DFT results

rhombohedral CaSrTeSe in R3m, rhombohedral / r2SCAN+rVV10 / volume of the conventional unit cell (hexagonal axes) 1125 Å³ / number of formula units Z 9